Computed values

rock-salt BaS [Fm-3m] by PBE -> conventional cell volume (8 atoms) 266.8 Å³